Calculated properties

With DFT (r2SCAN), we obtain for Cu₃Al₄PaO₁₂ (space group Im3̄) a site moments (Cu) of 0.47 μB and a site moments (O) of 0.05 μB. Calculations on Mn₃TiO₈ (space group P6₃mc) with r2SCAN+U yield a site moments (Mn) of 2.65 μB and a site moments (Ti) of 0.05 μB. With DFT (r2SCAN), we obtain for ScFeGa2 (space group Pnma) a site moments (Sc) of -0.11 μB and a site moments (Fe) of 2.70 μB. Calculations on CsCu₃MnSe₄ (space group P2₁/m) with DFT (r2SCAN) yield a site moments (Mn) of 3.61 μB. Calculations on NbVSe4 (space group P-6m2) with r2SCAN+rVV10 yield a site moments (Nb) of 0.51 μB and a site moments (V) of 1.09 μB. Calculations on RbAgCrBr₆ (space group P312) with r2SCAN+U+rVV10 yield a site moments (Ag) of -0.28 μB, a site moments (Cr) of 2.90 μB and a site moments (Br) of -0.11 μB. With DFT (r2SCAN), we obtain for MnCo₂AuN (space group P4/mmm) a site moments (Mn) of 3.20 μB, a site moments (Co) of 1.61 μB and a site moments (Au) of 0.10 μB. Calculations on Mn₅Co₆As (space group Immm) with DFT (r2SCAN) yield a site moments (As) of -0.04 μB.